Simulation summary

Calculations on SrLaPSe (space group P4/mmm) with r2SCAN yield a volume of the unit cell of 116.7 Å³, a number of formula units Z of 1 and a volume per atom of 29.17 Å³.
With PET-MAD-S 1.6 (machine-learned potential), we obtain for HfNi4S4 (space group I-42m) a unit cell volume (18 atoms) of 294.0 Å³ and a volume per atom of 16.33 Å³.
With optB88-vdW, we obtain for HgInTeI (space group P3m1) a cell volume (4 atoms) of 149.2 Å³.
With SevenNet-0 (machine-learned potential), we obtain for KO4I (space group I4_1/a) a unit-cell volume of 448.3 Å³ and a number of atoms in the cell of 24.